DFT results

crystal  symmetry  functional  result
Ca3Rh2Ga9  Immm  r2SCAN  states at the Fermi level per eV per atom of its element (Ca 3d) 0.34; states at the Fermi level per eV per atom of its element (Rh 4d) 0.75; states at the Fermi level per eV per atom of its element (Ga 4s) 0.029; states at the Fermi level per eV per atom of its element (Ga 4p) 0.36
LaIrPN  P4/nmm  r2SCAN  states at the Fermi level per eV per atom of its element (La 5d) 0.34; states at the Fermi level per eV per atom of its element (La 4f) 0.10; states at the Fermi level per eV per atom of its element (Ir 5d) 0.17; states at the Fermi level per eV per atom of its element (P 3p) 0.079; states at the Fermi level per eV per atom of its element (N 2p) 0.061
CaNiAs2  I-4m2  r2SCAN  states at the Fermi level per eV per atom of its element (Ca 3d) 0.25; states at the Fermi level per eV per atom of its element (Ni 3d) 0.66; states at the Fermi level per eV per atom of its element (As 4s) 0.034; states at the Fermi level per eV per atom of its element (As 4p) 0.46
Ru4Nb3Ti  P4/mmm, tetragonal  r2SCAN  states at the Fermi level per eV per atom of its element (Ti 3d) 0.35; states at the Fermi level per eV per atom of its element (Nb 4d) 0.82; states at the Fermi level per eV per atom of its element (Ru 4d) 0.50
FeNbB4  P6/mmm, hexagonal  r2SCAN  states at the Fermi level per eV per atom of its element (Nb 4d) 0.35; states at the Fermi level per eV per atom of its element (Fe 3d) 0.86; states at the Fermi level per eV per atom of its element (B 2p) 0.10
Fe2Zr2Sc3  C2/m, monoclinic  r2SCAN  states at the Fermi level per eV per atom of its element (Sc 3d) 0.77; states at the Fermi level per eV per atom of its element (Zr 4d) 1.01; states at the Fermi level per eV per atom of its element (Fe 3d) 0.39
Ga4AuAg  P4/mmm, tetragonal  r2SCAN  states at the Fermi level per eV per atom of its element (Ag 4d) 0.055; states at the Fermi level per eV per atom of its element (Au 5d) 0.083; states at the Fermi level per eV per atom of its element (Ga 4s) 0.082; states at the Fermi level per eV per atom of its element (Ga 4p) 0.29
Sc2CoPdGa4  Amm2  r2SCAN  states at the Fermi level per eV per atom of its element (Sc 3d) 0.71; states at the Fermi level per eV per atom of its element (Co 3d) 0.93; states at the Fermi level per eV per atom of its element (Pd 4d) 0.13; states at the Fermi level per eV per atom of its element (Ga 4s) 0.028; states at the Fermi level per eV per atom of its element (Ga 4p) 0.24
Bi4Y3La  Cmmm, orthorhombic  r2SCAN+rVV10  states at the Fermi level per eV per atom of its element (La 5d) 0.14; states at the Fermi level per eV per atom of its element (La 4f) 0.033; states at the Fermi level per eV per atom of its element (Y 4d) 0.12; states at the Fermi level per eV per atom of its element (Bi 6s) 0.00; states at the Fermi level per eV per atom of its element (Bi 6p) 0.079
Ag2F5  C2/c, monoclinic  r2SCAN  states at the Fermi level per eV per atom of its element (Ag 4d) 0.53; states at the Fermi level per eV per atom of its element (F 2p) 0.19
WFe4Pd  F-43m  r2SCAN  states at the Fermi level per eV per atom of its element (W 5d) 0.71; states at the Fermi level per eV per atom of its element (Fe 3d) 0.68; states at the Fermi level per eV per atom of its element (Pd 4d) 0.25
GaIr2Y4  R-3m, rhombohedral  r2SCAN  states at the Fermi level per eV per atom of its element (Y 4d) 0.49; states at the Fermi level per eV per atom of its element (Ir 5d) 0.23; states at the Fermi level per eV per atom of its element (Ga 4s) 0.064; states at the Fermi level per eV per atom of its element (Ga 4p) 0.57
Sn3LiI8  R-3m, rhombohedral  r2SCAN+rVV10  states at the Fermi level per eV per atom of its element (Sn 5s) 0.75; states at the Fermi level per eV per atom of its element (Sn 5p) 0.034; states at the Fermi level per eV per atom of its element (I 5p) 0.81
CuInSn  F-43m  r2SCAN  states at the Fermi level per eV per atom of its element (Cu 3d) 0.097; states at the Fermi level per eV per atom of its element (In 5s) 0.13; states at the Fermi level per eV per atom of its element (In 5p) 0.24; states at the Fermi level per eV per atom of its element (Sn 5s) 0.078; states at the Fermi level per eV per atom of its element (Sn 5p) 0.39
Ga2Pd4MgSc  R-3m, rhombohedral  r2SCAN  states at the Fermi level per eV per atom of its element (Sc 3d) 0.46; states at the Fermi level per eV per atom of its element (Pd 4d) 0.20; states at the Fermi level per eV per atom of its element (Ga 4s) 0.059; states at the Fermi level per eV per atom of its element (Ga 4p) 0.45
Ba2Zn2Si3  Cmcm  r2SCAN  states at the Fermi level per eV per atom of its element (Ba 5d) 0.57; states at the Fermi level per eV per atom of its element (Zn 3d) 0.008; states at the Fermi level per eV per atom of its element (Si 3p) 0.36
Pb3Pt2PdEu2La  Amm2, orthorhombic  r2SCAN  states at the Fermi level per eV per atom of its element (Pb 6s) 0.041; states at the Fermi level per eV per atom of its element (Pb 6p) 0.61
CuPt4Y  F-43m, cubic  r2SCAN  states at the Fermi level per eV per atom of its element (Y 4d) 0.52; states at the Fermi level per eV per atom of its element (Pt 5d) 0.63; states at the Fermi level per eV per atom of its element (Cu 3d) 0.065
Co3La2Ge5  Ibam, orthorhombic  r2SCAN  states at the Fermi level per eV per atom of its element (La 5d) 0.49; states at the Fermi level per eV per atom of its element (La 4f) 0.085; states at the Fermi level per eV per atom of its element (Co 3d) 0.88; states at the Fermi level per eV per atom of its element (Ge 4s) 0.025; states at the Fermi level per eV per atom of its element (Ge 4p) 0.27
Al2Au4CuSc  R-3m, rhombohedral  r2SCAN  states at the Fermi level per eV per atom of its element (Sc 3d) 0.94; states at the Fermi level per eV per atom of its element (Cu 3d) 0.12; states at the Fermi level per eV per atom of its element (Au 5d) 0.089; states at the Fermi level per eV per atom of its element (Al 3p) 0.39
RhNiNb2  I4/mmm, tetragonal  r2SCAN  states at the Fermi level per eV per atom of its element (Nb 4d) 0.91; states at the Fermi level per eV per atom of its element (Ni 3d) 0.49; states at the Fermi level per eV per atom of its element (Rh 4d) 0.54
SnUN  P4/nmm, tetragonal  r2SCAN  states at the Fermi level per eV per atom of its element (U 6d) 0.18; states at the Fermi level per eV per atom of its element (U 5f) 1.08; states at the Fermi level per eV per atom of its element (Sn 5s) 0.038; states at the Fermi level per eV per atom of its element (Sn 5p) 0.28; states at the Fermi level per eV per atom of its element (N 2p) 0.019
Al2CuRu  P4/mmm, tetragonal  r2SCAN  states at the Fermi level per eV per atom of its element (Ru 4d) 0.42; states at the Fermi level per eV per atom of its element (Cu 3d) 0.14; states at the Fermi level per eV per atom of its element (Al 3p) 0.21
Chevrel-phase Mo6PuSe8  R-3, rhombohedral  r2SCAN  states at the Fermi level per eV per atom of its element (Pu 6d) 0.14; states at the Fermi level per eV per atom of its element (Pu 5f) 0.79; states at the Fermi level per eV per atom of its element (Mo 4d) 0.72; states at the Fermi level per eV per atom of its element (Se 4p) 0.24
BiPd6Li  P4/mmm, tetragonal  r2SCAN  states at the Fermi level per eV per atom of its element (Pd 4d) 0.68; states at the Fermi level per eV per atom of its element (Bi 6s) 0.007; states at the Fermi level per eV per atom of its element (Bi 6p) 0.17
Ni9WSc2  P4/mmm, tetragonal  r2SCAN  states at the Fermi level per eV per atom of its element (Sc 3d) 0.031; states at the Fermi level per eV per atom of its element (W 5d) 1.36; states at the Fermi level per eV per atom of its element (Ni 3d) 0.22
RhY3  Pnma, orthorhombic  r2SCAN  states at the Fermi level per eV per atom of its element (Y 4d) 0.95; states at the Fermi level per eV per atom of its element (Rh 4d) 0.24
Mn2EuO8  P-3m1, trigonal  r2SCAN+rVV10  states at the Fermi level per eV per atom of its element (Eu 5d) 0.071; states at the Fermi level per eV per atom of its element (Eu 4f) 2.81; states at the Fermi level per eV per atom of its element (Mn 3d) 0.42; states at the Fermi level per eV per atom of its element (O 2p) 0.11
PdCa5  Pmma, orthorhombic  r2SCAN  states at the Fermi level per eV per atom of its element (Ca 3d) 0.59; states at the Fermi level per eV per atom of its element (Pd 4d) 0.081
Fe8Ta3Ti  R3m, rhombohedral  r2SCAN  states at the Fermi level per eV per atom of its element (Ti 3d) 0.88; states at the Fermi level per eV per atom of its element (Ta 5d) 1.37; states at the Fermi level per eV per atom of its element (Fe 3d) 0.59
Sn2Ba5  Ibam, orthorhombic  r2SCAN  states at the Fermi level per eV per atom of its element (Ba 5d) 0.17; states at the Fermi level per eV per atom of its element (Sn 5s) 0.006; states at the Fermi level per eV per atom of its element (Sn 5p) 0.086
Co2AuAl3  P4/mmm  r2SCAN  states at the Fermi level per eV per atom of its element (Co 3d) 0.31; states at the Fermi level per eV per atom of its element (Au 5d) 0.068; states at the Fermi level per eV per atom of its element (Al 3p) 0.16